First-principles data

Ta3In (P4/mmm), +0.8% uniaxial strain along [001]
functional: PBEsol
bulk resistivity × MFP, basal plane: 13.67 10⁻¹⁶ Ω m²
(ρλ)_c: 28.55 10⁻¹⁶ Ω m²
strain energy: 0.445 meV/atom
σ (uniaxial, tension positive): 1.073 GPa